When AlCuPtTi [F-43m] is calculated with PET-OMat-S (machine-learned potential), the wavenumber of the lowest-lying optical phonon at the Brillouin zone centre (negative if imaginary) is 88.92 cm-1.
When TaSn [P63/mmc] is calculated with vdW-DF-cx, the wavenumber of the lowest-lying optical phonon at the Brillouin zone centre (negative if imaginary) is -48.44 cm-1.
When Rb2TlBr3 [Immm] is calculated with PET-OMat-S (machine-learned potential), the wavenumber of the lowest-lying optical phonon at the Brillouin zone centre (negative if imaginary) is 21.49 cm-1.
When AsP2RbZn4 [P4/mmm] is calculated with MACE-MPA-0+D3(BJ) (machine-learned potential), the wavenumber of the lowest-lying optical phonon at the Brillouin zone centre (negative if imaginary) is 47.63 cm-1.
We ran MACE-MPA-0 (machine-learned potential) on Nb8Pd [Fmmm] and found that its wavenumber of the lowest-lying optical phonon at the Brillouin zone centre (negative if imaginary) is 102.3 cm-1.
We ran MACE-MPA-0 (machine-learned potential) on AsBi2Y3 [P-3m1] and found that its wavenumber of the lowest-lying optical phonon at the Brillouin zone centre (negative if imaginary) is 67.48 cm-1.
When Mn3Ni4Pd [Pmm2] is calculated with PET-OMat-S (machine-learned potential) (remark: not the ground state), the wavenumber of the lowest-lying optical phonon at the Brillouin zone centre (negative if imaginary) is 70.28 cm-1.
When BIn3N7Sc3 [R3m] is calculated with r²SCAN, the wavenumber of the lowest-lying optical phonon at the Brillouin zone centre (negative if imaginary) is -627.4 cm-1.
We ran PET-OMAD-S+D3(BJ) (machine-learned potential) on BrGa [C2/m] and found that its wavenumber of the lowest-lying optical phonon at the Brillouin zone centre (negative if imaginary) is 40.26 cm-1.
When AsBaPt2 [I-42d] is calculated with HISS, the wavenumber of the lowest-lying optical phonon at the Brillouin zone centre (negative if imaginary) is 25.18 cm-1.
We ran PBEsol on Al5Mo [P-62m] and found that its wavenumber of the lowest-lying optical phonon at the Brillouin zone centre (negative if imaginary) is 162.5 cm-1, its ρ_ab (phonon-limited, 300 K) is 38.68 micro-ohm cm, its phonon-limited resistivity along the c axis at 300 K is 22.23 micro-ohm cm and its electron mean free path λ (300 K) is 4.588 nm.
We ran PBEsol on OSc3Sn [Pm-3m] and found that its wavenumber of the lowest-lying optical phonon at the Brillouin zone centre (negative if imaginary) is 151.5 cm-1.
When InN6Sc3Y2 [Pmmm] is calculated with PET-MAD-S 1.6 (machine-learned potential), the wavenumber of the lowest-lying optical phonon at the Brillouin zone centre (negative if imaginary) is 109.3 cm-1.
When VS2 [R-3m] (-0.8% biaxial strain in the (0001) plane) is calculated with rVV10, the wavenumber of the lowest-lying optical phonon at the Brillouin zone centre (negative if imaginary) is 211.5 cm-1.
We ran PET-OMAD-S (machine-learned potential) on NiAl [P213] and found that its wavenumber of the lowest-lying optical phonon at the Brillouin zone centre (negative if imaginary) is 159.6 cm-1.
When Rh5Cd [P4/mmm] (+1.2% uniaxial strain along [110]) is calculated with PET-OMAD-S (machine-learned potential), the wavenumber of the lowest-lying optical phonon at the Brillouin zone centre (negative if imaginary) is 80.80 cm-1.
When Bi2O2Se [I4/mmm] (under biaxial strain of +2% in the (100) plane) is calculated with LDA, the wavenumber of the lowest-lying optical phonon at the Brillouin zone centre (negative if imaginary) is -25.24 cm-1.
We ran PBEsol on Al2O5SrZn [C2] and found that its wavenumber of the lowest-lying optical phonon at the Brillouin zone centre (negative if imaginary) is 38.80 cm-1, its relative permittivity ε_r (electronic contribution, averaged over directions) is 3.636 and its mean long-wavelength refractive index is 1.907.
We ran r²SCAN on LaScGa2 [P4/mmm] (-0.5% uniaxial strain along [001]) and found that its wavenumber of the lowest-lying optical phonon at the Brillouin zone centre (negative if imaginary) is 83.23 cm-1.
We ran r²SCAN on AgInO8Te2 [C2/m] and found that its wavenumber of the lowest-lying optical phonon at the Brillouin zone centre (negative if imaginary) is 51.46 cm-1.
In the lab, unstrained HfO2 (phase not stated) shows a thermal conductivity of 1.7 W/(m K) (typical insulator ceramic). When polar orthorhombic HfO2 [Pca2_1] (-3% uniaxial deformation along [001]) is calculated with PBEsol, the wavenumber of the lowest-lying optical phonon at the Brillouin zone centre (negative if imaginary) is 129.1 cm-1, the lattice thermal conductivity (κ_xx + κ_yy + κ_zz)/3 at 300 K is 13.33 W/m-K and the orientation-averaged phonon thermal conductivity at 300 K for isotopically pure material is 13.38 W/m-K.
We ran HSE06 on BaPRu [P4/nmm] and found that its wavenumber of the lowest-lying optical phonon at the Brillouin zone centre (negative if imaginary) is 59.88 cm-1.
We ran HSE12s on CuLaSc2 [P4mm] (with the lattice vectors of LaY2Cu) and found that its wavenumber of the lowest-lying optical phonon at the Brillouin zone centre (negative if imaginary) is 58.75 cm-1.
When 1T-PdSe2 [P-3m1] (external pressure of 2 GPa) is calculated with r2SCAN+D3(BJ), the wavenumber of the lowest-lying optical phonon at the Brillouin zone centre (negative if imaginary) is 121.5 cm-1.
We ran SevenNet-0 (machine-learned potential) on FeGe2 [I4/mcm] ((110) biaxial strain, ε_∥ = +2.4%, ε_⊥ = 0) and found that its wavenumber of the lowest-lying optical phonon at the Brillouin zone centre (negative if imaginary) is -74.07 cm-1.
We ran PBEsol on Zn2Cu [P4/nmm] (-3.6% biaxial strain in the (001) plane) and found that its wavenumber of the lowest-lying optical phonon at the Brillouin zone centre (negative if imaginary) is 72.02 cm-1.
When MnTa2Ti [P4/mmm] is calculated with r²SCAN, the wavenumber of the lowest-lying optical phonon at the Brillouin zone centre (negative if imaginary) is 102.7 cm-1.
We ran MACE-MPA-0 (machine-learned potential) on BePb4S5 [R-3m] and found that its wavenumber of the lowest-lying optical phonon at the Brillouin zone centre (negative if imaginary) is -337.0 cm-1.
We ran SevenNet-l3i5 (machine-learned potential) on Cs3PS3 [R3m] and found that its wavenumber of the lowest-lying optical phonon at the Brillouin zone centre (negative if imaginary) is 38.99 cm-1.
When ordered GeS1.5Se0.5 [Pm] (with the lattice vectors of Hf2S3Se) is calculated with rVV10, the wavenumber of the lowest-lying optical phonon at the Brillouin zone centre (negative if imaginary) is 71.40 cm-1.
When GaO6Sc3 [Cmc2_1] (external pressure of 12 GPa) is calculated with PBEsol, the wavenumber of the lowest-lying optical phonon at the Brillouin zone centre (negative if imaginary) is 103.3 cm-1, the relative permittivity ε_r (electronic contribution, averaged over directions) is 4.809 and the mean long-wavelength refractive index is 2.193.
When InGa4P5 [R3m] (+2% uniaxial strain along [0001], other dimensions held) is calculated with r²SCAN, the wavenumber of the lowest-lying optical phonon at the Brillouin zone centre (negative if imaginary) is 50.74 cm-1, the relative permittivity ε_r (electronic contribution, averaged over directions) is 9.678 and the mean long-wavelength refractive index is 3.111.